[r²SCAN] ZnInGa2As3Te (Cmc2_1, #36): unit cell volume = 818.6 Å³, number of formula units Z = 4
[rev-vdW-DF2] BaGa2H2 (P-3m1, #164): cell volume V (Z = 1) = 86.26 Å³